| Crystal | Space group | Functional | Result |
|---|---|---|---|
| CaCu2Zn5 | Immm | r2SCAN | plasma frequency 6.81 eV; Fermi velocity vF (rms) 8.83 ×10⁵ m/s; ρ0λ product 9.80 ×10⁻¹⁶ Ω m²; smallest principal plasma frequency 6.45 eV; ħω_p (max) 7.27 eV; resistivity × MFP along the best axis 8.82 ×10⁻¹⁶ Ω m² |
| Y₂AlSi₃ | Fmmm, No. 69 | r2SCAN | plasma frequency 4.78 eV; Fermi velocity vF (rms) 5.82 ×10⁵ m/s; ρ0λ product 13.2 ×10⁻¹⁶ Ω m²; smallest principal plasma frequency 3.94 eV; ħω_p (max) 5.33 eV; resistivity × MFP along the best axis 11.0 ×10⁻¹⁶ Ω m² |
| Zn₆InGa₂ | P4/mmm, No. 123 | r2SCAN | plasma frequency 8.44 eV; Fermi velocity vF (rms) 12.6 ×10⁵ m/s; ρ0λ product 9.08 ×10⁻¹⁶ Ω m²; smallest principal plasma frequency 8.03 eV; ħω_p (max) 8.64 eV; resistivity × MFP along the best axis 8.80 ×10⁻¹⁶ Ω m² |
| HfTcRhSn | F4̄3m, No. 216 | r2SCAN | plasma frequency 0.64 eV; Fermi velocity vF (rms) 2.99 ×10⁵ m/s; ρ0λ product 448 ×10⁻¹⁶ Ω m² |
| La3Pt8Sn | R3m | r2SCAN | plasma frequency 2.68 eV; Fermi velocity vF (rms) 3.02 ×10⁵ m/s; ρ0λ product 22.7 ×10⁻¹⁶ Ω m²; smallest principal plasma frequency 2.33 eV; ħω_p (max) 2.84 eV; resistivity × MFP along the best axis 20.6 ×10⁻¹⁶ Ω m² |
| AuGeSiP₃ | Cm, No. 8 | r2SCAN | plasma frequency 1.03 eV; Fermi velocity vF (rms) 2.79 ×10⁵ m/s; ρ0λ product 148 ×10⁻¹⁶ Ω m²; smallest principal plasma frequency 0.52 eV; ħω_p (max) 1.55 eV; resistivity × MFP along the best axis 70.3 ×10⁻¹⁶ Ω m² |
| SrCu₄Al₄ | I4/m, No. 87 | r2SCAN | plasma frequency 3.01 eV; Fermi velocity vF (rms) 5.76 ×10⁵ m/s; ρ0λ product 34.7 ×10⁻¹⁶ Ω m²; smallest principal plasma frequency 2.58 eV; ħω_p (max) 3.72 eV; resistivity × MFP along the best axis 24.4 ×10⁻¹⁶ Ω m² |
| BiOTeSe₂ | P4/nmm, No. 129 | r2SCAN | plasma frequency 5.90 eV; Fermi velocity vF (rms) 14.4 ×10⁵ m/s; ρ0λ product 20.4 ×10⁻¹⁶ Ω m²; smallest principal plasma frequency 0.29 eV; ħω_p (max) 7.23 eV; resistivity × MFP along the best axis 13.6 ×10⁻¹⁶ Ω m² |
| BaCoNiAs2 | I-4m2 | r2SCAN | plasma frequency 2.79 eV; Fermi velocity vF (rms) 3.05 ×10⁵ m/s; ρ0λ product 20.7 ×10⁻¹⁶ Ω m²; smallest principal plasma frequency 2.30 eV; ħω_p (max) 3.00 eV; resistivity × MFP along the best axis 17.9 ×10⁻¹⁶ Ω m² |
| Pd8Se2S | C2/m | r2SCAN | plasma frequency 2.96 eV; Fermi velocity vF (rms) 3.18 ×10⁵ m/s; ρ0λ product 19.6 ×10⁻¹⁶ Ω m²; smallest principal plasma frequency 2.00 eV; ħω_p (max) 3.60 eV; resistivity × MFP along the best axis 13.3 ×10⁻¹⁶ Ω m² |
| Zr4AgSi4 | C2/m | r2SCAN | plasma frequency 2.99 eV; Fermi velocity vF (rms) 4.10 ×10⁵ m/s; ρ0λ product 23.8 ×10⁻¹⁶ Ω m²; smallest principal plasma frequency 2.86 eV; ħω_p (max) 3.15 eV; resistivity × MFP along the best axis 21.3 ×10⁻¹⁶ Ω m² |
| LaIr₂Si₂N | I4/mmm, No. 139 | r2SCAN | plasma frequency 4.15 eV; Fermi velocity vF (rms) 5.95 ×10⁵ m/s; ρ0λ product 17.9 ×10⁻¹⁶ Ω m²; smallest principal plasma frequency 3.94 eV; ħω_p (max) 4.52 eV; resistivity × MFP along the best axis 17.9 ×10⁻¹⁶ Ω m² |
| Zr₂Pt₃Si₄ | Cmce, No. 64 | r2SCAN | plasma frequency 2.67 eV; Fermi velocity vF (rms) 3.58 ×10⁵ m/s; ρ0λ product 28.7 ×10⁻¹⁶ Ω m²; smallest principal plasma frequency 1.75 eV; ħω_p (max) 3.21 eV; resistivity × MFP along the best axis 22.2 ×10⁻¹⁶ Ω m² |
| VMo3P2 | Immm | r2SCAN | plasma frequency 4.24 eV; Fermi velocity vF (rms) 4.39 ×10⁵ m/s; ρ0λ product 12.6 ×10⁻¹⁶ Ω m²; smallest principal plasma frequency 4.03 eV; ħω_p (max) 4.55 eV; resistivity × MFP along the best axis 11.1 ×10⁻¹⁶ Ω m² |
| Ca₂LaSn | P4/mmm, No. 123 | r2SCAN | plasma frequency 2.77 eV; Fermi velocity vF (rms) 4.25 ×10⁵ m/s; ρ0λ product 27.8 ×10⁻¹⁶ Ω m²; smallest principal plasma frequency 2.31 eV; ħω_p (max) 2.97 eV; resistivity × MFP along the best axis 24.3 ×10⁻¹⁶ Ω m² |
| Mg₃Ir₃CuGa₂ | P6̄2m, No. 189 | r2SCAN | plasma frequency 5.06 eV; Fermi velocity vF (rms) 7.39 ×10⁵ m/s; ρ0λ product 15.0 ×10⁻¹⁶ Ω m²; smallest principal plasma frequency 4.72 eV; ħω_p (max) 5.22 eV; resistivity × MFP along the best axis 14.0 ×10⁻¹⁶ Ω m² |
| PtCuAg₂ | P4mm, No. 99 | r2SCAN | plasma frequency 6.94 eV; Fermi velocity vF (rms) 9.40 ×10⁵ m/s; ρ0λ product 9.83 ×10⁻¹⁶ Ω m²; smallest principal plasma frequency 6.49 eV; ħω_p (max) 7.15 eV; resistivity × MFP along the best axis 8.87 ×10⁻¹⁶ Ω m² |
| Na₆IrO₆(O₂) | P1̄, No. 2 | r2SCAN | plasma frequency 0.34 eV; Fermi velocity vF (rms) 0.54 ×10⁵ m/s; ρ0λ product 264 ×10⁻¹⁶ Ω m²; smallest principal plasma frequency 0.27 eV; ħω_p (max) 0.40 eV; resistivity × MFP along the best axis 209 ×10⁻¹⁶ Ω m² |
| PtGe | P63/mmc | r2SCAN | plasma frequency 7.49 eV; Fermi velocity vF (rms) 9.51 ×10⁵ m/s; ρ0λ product 8.80 ×10⁻¹⁶ Ω m²; smallest principal plasma frequency 6.42 eV; ħω_p (max) 7.97 eV; resistivity × MFP along the best axis 7.84 ×10⁻¹⁶ Ω m² |
| CaAu₃Ge | P4/nmm, No. 129 | r2SCAN | plasma frequency 4.87 eV; Fermi velocity vF (rms) 6.72 ×10⁵ m/s; ρ0λ product 15.1 ×10⁻¹⁶ Ω m²; smallest principal plasma frequency 4.70 eV; ħω_p (max) 5.18 eV; resistivity × MFP along the best axis 12.6 ×10⁻¹⁶ Ω m² |
| NbSiSb | P4/nmm, No. 129 | r2SCAN | plasma frequency 2.31 eV; Fermi velocity vF (rms) 4.88 ×10⁵ m/s; ρ0λ product 47.5 ×10⁻¹⁶ Ω m²; smallest principal plasma frequency 2.26 eV; ħω_p (max) 2.34 eV; resistivity × MFP along the best axis 44.9 ×10⁻¹⁶ Ω m² |
| Sr2AgZn4Al3 | P-4m2 | r2SCAN | plasma frequency 5.14 eV; Fermi velocity vF (rms) 6.96 ×10⁵ m/s; ρ0λ product 14.3 ×10⁻¹⁶ Ω m²; smallest principal plasma frequency 4.50 eV; ħω_p (max) 5.43 eV; resistivity × MFP along the best axis 12.7 ×10⁻¹⁶ Ω m² |
| Zr₆ON | P3̄1c, No. 163 | r2SCAN | plasma frequency 2.01 eV; Fermi velocity vF (rms) 2.05 ×10⁵ m/s; ρ0λ product 26.9 ×10⁻¹⁶ Ω m²; smallest principal plasma frequency 1.78 eV; ħω_p (max) 2.40 eV; resistivity × MFP along the best axis 20.1 ×10⁻¹⁶ Ω m² |
| hP16-tungsten triboride | - | r2SCAN | plasma frequency 2.89 eV; Fermi velocity vF (rms) 6.79 ×10⁵ m/s; ρ0λ product 41.1 ×10⁻¹⁶ Ω m²; smallest principal plasma frequency 2.53 eV; ħω_p (max) 3.50 eV; resistivity × MFP along the best axis 28.2 ×10⁻¹⁶ Ω m² |